Computed values

DFT (r2SCAN) run on InAu4Sc5 (No. 123) finished: energy above hull = 13 meV/atom, cohesive energy = 4.41 eV/atom, states at Fermi level = 0.63 per eV per atom, unenhanced Sommerfeld coefficient = 14.9 mJ/(mol K²), density = 9.36 g/cm³, formation energy with spin-orbit coupling = -0.817 eV/atom
DFT (r2SCAN) run on Mg4Ag2In5 (P2/m) finished: energy above hull = 0.0 meV/atom, cohesive energy = 2.37 eV/atom, states at Fermi level = 0.31 per eV per atom, unenhanced Sommerfeld coefficient = 7.9 mJ/(mol K²), density = 6.13 g/cm³
DFT (r2SCAN) run on Co4Mn3Si (No. 139) finished: energy above hull = 40 meV/atom, cohesive energy = 4.46 eV/atom, states at Fermi level = 0.54 per eV per atom, unenhanced Sommerfeld coefficient = 10.24 mJ/(mol K²), density = 7.96 g/cm³
DFT (r2SCAN) run on Hf2Mn5AlB2 (P4/mbm) finished: energy above hull = 80 meV/atom, cohesive energy = 4.86 eV/atom, states at Fermi level = 0.49 per eV per atom, unenhanced Sommerfeld coefficient = 11.5 mJ/(mol K²), density = 9.03 g/cm³, formation energy with spin-orbit coupling = -0.376 eV/atom
DFT (r2SCAN) run on Ir7Ta (No. 225) finished: energy above hull = 44 meV/atom, cohesive energy = 7.56 eV/atom, states at Fermi level = 0.75 per eV per atom, unenhanced Sommerfeld coefficient = 14.08 mJ/(mol K²), density = 21.81 g/cm³, formation energy with spin-orbit coupling = -0.329 eV/atom
DFT (r2SCAN) run on V3MoCr4 (Pmmm) finished: energy above hull = 84 meV/atom, cohesive energy = 4.16 eV/atom, states at Fermi level = 0.75 per eV per atom, unenhanced Sommerfeld coefficient = 14.16 mJ/(mol K²), density = 7.30 g/cm³
DFT (r2SCAN) run on SnIr2Y2 (No. 15) finished: energy above hull = 0.0 meV/atom, cohesive energy = 6.06 eV/atom, states at Fermi level = 0.70 per eV per atom, unenhanced Sommerfeld coefficient = 8.20 mJ/(mol K²), density = 10.49 g/cm³, formation energy with spin-orbit coupling = -0.900 eV/atom
DFT (r2SCAN) run on BiPtSb (No. 198) finished: energy above hull = 12 meV/atom, cohesive energy = 3.89 eV/atom, states at Fermi level = 0.18 per eV per atom, unenhanced Sommerfeld coefficient = 1.29 mJ/(mol K²), density = 11.94 g/cm³, formation energy with spin-orbit coupling = -0.341 eV/atom